As3 B4 Ga1 P1 Sb1 (P1), at 12 gigapascals
functional: BLYP+D3(BJ)
remark: doubtful
CBM effective mass: 0.31 m_0

Cu2Fe3Sb(PO4)6 (P1)
functional: r2SCAN+U
CBM effective mass: 19.00 m_0

YTlSSe (P-6m2)
functional: HSE06 hybrid DFT
remark: doubtful
CBM effective mass: 0.48 m_0

C20H24N2O6 (P-1)
functional: r2SCAN+rVV10
CBM effective mass: 1.70 m_0

Cl1 La1 O2 Pb1 (I4mm)
functional: MVS
CBM effective mass: 0.51 m_0

Cu1 La3 O2 Se3 (Pnma)
functional: r2SCAN meta-GGA
CBM effective mass: 1.30 m_0

Ba3 P2 Sb2 Sr1 Zn2 (Pm)
functional: r2SCAN+SOC
CBM effective mass: 0.58 m_0

In1 N4 Sc2 Y1 (P2/m)
functional: WC
CBM effective mass: 0.27 m_0

Ag1 Cl6 Cs1 Pb2 (P1)
functional: r2SCAN+rVV10
CBM effective mass: 0.75 m_0

RbK3Sb2O5 (Cm)
functional: r2SCAN meta-GGA
CBM effective mass: 1.60 m_0

La2 Lu1 O6 Sc1 (Pm)
functional: DFT (PBEsol)
CBM effective mass: 0.64 m_0

Rh4 S3 Sb4 Se1 (R3), +1.5% (0001) biaxial strain
functional: DFT (PBEsol)
remark: doubtful
CBM effective mass: 1.42 m_0

Ca2Mg2As2O (I4/mmm)
functional: r2SCAN meta-GGA
CBM effective mass: 0.25 m_0

As1 Be2 Li2 P1 (P-6m2)
functional: DFT-LDA
CBM effective mass: 0.27 m_0

BaNaBiS3 (P21/m), on the lattice of BaAgBiS3
functional: DFT (PBEsol)
CBM effective mass: 0.30 m_0

Ce6 Cr1 S14 Si2 (P1)
functional: r2SCAN meta-GGA
CBM effective mass: 14.00 m_0

C18H13N3O3 (P-1)
functional: r2SCAN+rVV10
CBM effective mass: 20.00 m_0

F6 O2 Rb2 (P1)
functional: r2SCAN meta-GGA
CBM effective mass: 4.60 m_0

O16 Sr2 Zr7 (R-3)
functional: r2SCAN meta-GGA
CBM effective mass: 3.60 m_0

Ga1 Sb1 Se1 (Cm), at 4 gigapascals
functional: mTASK
CBM effective mass: 0.56 m_0

Bi1 Cs4 Na2 P1 (P-6m2)
functional: r2SCAN+rVV10
CBM effective mass: 0.18 m_0

Cl6 Cu1 Mn1 Na2 (P1)
functional: r2SCAN+U
CBM effective mass: 16.00 m_0

C18H14O2Se2 (P-1), +3% (001) biaxial strain
functional: r2SCAN+D3(BJ)
remark: doubtful
CBM effective mass: 0.98 m_0

Tm2GeAt2 (P-3m1)
functional: r2SCAN+rVV10
CBM effective mass: 0.34 m_0